Computed values

When GeSbTe3 in R-3 is calculated with r²SCAN+rVV10, the vibrational free energy F_vib at T = 50 K is 19 meV/atom, the vibrational free energy F_vib at T = 100 K is 10 meV/atom, the vibrational free energy F_vib at T = 200 K is -20 meV/atom, the vibrational free energy F_vib at T = 298 K is -62 meV/atom, the vibrational free energy F_vib at T = 600 K is -235 meV/atom and the vibrational free energy F_vib at T = 1000 K is -524 meV/atom.
We ran r2SCAN meta-GGA on monoclinic MnPdTiSe4 in Cm and found that its vibrational free energy F_vib at T = 50 K is 26 meV/atom, its vibrational free energy F_vib at T = 100 K is 21 meV/atom, its vibrational free energy F_vib at T = 298 K is -35 meV/atom, its vibrational free energy F_vib at T = 600 K is -182 meV/atom and its vibrational free energy F_vib at T = 1000 K is -436 meV/atom.
We ran r2SCAN meta-GGA on tetragonal Sr2TiO3F2 in P4/nmm and found that its vibrational free energy F_vib at T = 50 K is 55 meV/atom, its vibrational free energy F_vib at T = 100 K is 52 meV/atom, its vibrational free energy F_vib at T = 200 K is 41 meV/atom, its vibrational free energy F_vib at T = 298 K is 20 meV/atom, its vibrational free energy F_vib at T = 600 K is -81 meV/atom and its vibrational free energy F_vib at T = 1000 K is -271 meV/atom.
We ran r²SCAN+rVV10 on rhombohedral BN and found that its vibrational free energy F_vib at T = 50 K is 156 meV/atom, its vibrational free energy F_vib at T = 100 K is 156 meV/atom, its vibrational free energy F_vib at T = 200 K is 153 meV/atom, its vibrational free energy F_vib at T = 298 K is 148 meV/atom, its vibrational free energy F_vib at T = 600 K is 110 meV/atom and its vibrational free energy F_vib at T = 1000 K is 19 meV/atom.